Simulation summary

La2 N1 Sb1 Sr1 (P4/mmm); r2SCAN+rVV10; quadrupole coupling size (La): 172 MHz; highest NQR line (La): 36.9 MHz; field gradient Vzz (Sb): 1.06 ×10²¹ V/m²; field gradient's asymmetry (Sb): 0.00; quadrupole coupling size (Sb): 13.9 MHz; highest NQR line (Sb): 4.18 MHz
alpha-Cu(NO3)2; DFT (r2SCAN); highest mode slope: -1.1 cm-1/GPa; highest mode Gruneisen parameter: -0.01; least Gruneisen parameter of modes from 50 cm-1: -0.02; bulk modulus: 16 GPa
Ba2CaTe3 (P-3m1), N on Te's site, site 2d at 1/3 2/3 0.86; r2SCAN+rVV10 with HSE06 band edges; zero phonon line (electron capture at charge 0): 1.15 eV; relaxation energy (electron capture at charge 0): 0.63 eV; mean phonon energy (electron capture at charge 0): 18 meV; lower bound on the Huang Rhys factor (electron capture at charge 0): 35.3; classical barrier to nonradiative capture (electron capture at charge 0): 0.10 eV; emission peak if radiative (electron capture at charge 0): 0.52 eV
I1 Po1 Ra1 (Immm); r2SCAN+rVV10 shifted to the HSE06 gap; computed onset above band gap: 1.83 eV; onset of direct absorption at 10 per μm: 2.81 eV; direct absorption at 589 nm: 0.068 per μm; efficiency of an ideal solar cell 0.5 μm thick by direct absorption: 4.3 %